r2SCAN gives VAc₃N₅ (I4/mcm) a calculated E_g^SOC of 0.00 eV.
PET-OMAD-S+D3(BJ) (machine-learned potential) gives Zn₃Mg₂SeTe₄ (R3m) a heat of formation of -0.56 eV atom⁻¹.
r2SCAN gives Al₂Rb₂Sb₂O₇ (P3̄m1) a bulk-to-shear modulus ratio of 1.94, a longitudinal sound velocity of 4.58 km s⁻¹, a S-wave velocity V_S of 2.53 km s⁻¹, an average sound speed v_avg of 2.82 km s⁻¹, a θ_D of 320 K and a lower limit of lattice thermal conductivity of 0.78 W/(m K).
r2SCAN+rVV10 predicts that 8H-cadmium(II) iodide (P3m1) has a density-of-states mass of conduction electrons of 1.7 m_0, a 300 K effective density of conduction-band states N_C of 5.7e+19 cm⁻³, an energy separation between the two lowest conduction bands of 0.04 eV, a hole effective mass of 1.3 m_0, a m_h* (DOS) of 5.2 m_0 and an effective density of states in the valence band at 300 K of 3e+20 cm⁻³.
r2SCAN+U predicts that BaCo(PO4)2 (R-3) (at 300 K) has a lattice contribution to the thermal conductivity along a within one grain of size 100 nm of 5.3 W/(m K), a lattice thermal conductivity along the b axis within a single 100 nm grain of 5.3 W/(m K) and a phonon thermal conductivity in the c direction inside one 100 nm grain of 1.9 W/(m K).
HSEsol gives Nb2VPt (P42/mmc) (spins alternating (001) planes) a calculated energy band gap of 0.00 eV.
DD-RSH-CAM gives antisite Ga on the Ca sublattice (Ga_{Ca}) in Ga₄CaO₇ (C2/c) (remark: further charges may be stable) a (0/+) CTL above the VBM of 5.68 eV, a (0/+) CTL below the CBM of 0.84 eV, a (-/0) CTL above the VBM of 5.81 eV and a (-/0) CTL below the CBM of 0.71 eV.
r2SCAN predicts that amorphous WB (atomic ratio W:B = 67:33) (remark: a learned potential made the glass; not converged) has a thermoelectric power (TEP) at 300 K of -2.5 uV/K.